Calculated properties

- Bi$_5$SbTe$_2$S$_7$ (Cm, #8): MACE-MPA-0+D3(BJ) (machine-learned potential) cell volume V 825.4 Å³, number of formula units Z 2
- LaMgI$_5$ (Cmcm, #63): r2SCAN+rVV10 unit cell volume 1062 Å³, number of formula units Z 4
- Mn4Fe2SiGe5 (Immm): r2SCAN cell volume 352.3 Å³, number of atoms in the cell 24
- Ta$_3$C$_2$ (R$\bar{3}$m, #166): PBEsol unit cell volume (hexagonal axes) 188.0 Å³, number of atoms in the cell 15, volume per atom 12.53 Å³
- Hf$_3$SnO$_8$ (Amm2, #38): MACE-MPA-0 (machine-learned potential) cell volume 273.8 Å³, number of atoms in the cell 24
- Sb3AlB2P6 (P31m): PBE unit cell volume 243.3 Å³, number of atoms in the cell 12, volume per atom 20.27 Å³
- BaSrCdAs2 (Cmc21): PBEsol volume of the unit cell 588.4 Å³, number of atoms in the cell 20
- rocksalt indium(III) arsenide: r2SCAN-L unit cell volume (Z = 4) 186.5 Å³
- FePd$_4$Cu$_3$ (C2/m, #12): r2SCAN conventional cell volume (Z = 2) 216.6 Å³
- half-Heusler ZrCoSb: optB88-vdW unit cell volume 226.2 Å³, number of atoms in the cell 12, volume per atom 18.85 Å³
- Zr2Co2Ga3Al7 (I4mm): r2SCAN unit cell volume 447.7 Å³, number of atoms in the cell 28, volume per atom 15.99 Å³
- LaCBr (C2/m, #12): r2SCAN+rVV10 unit cell volume 302.3 Å³, number of atoms in the cell 12